Simulation summary

Within DFT-PBE, CoPtPdMn [Pmmm] is found to have a total magnetic moment of 0.00 μB/formula unit.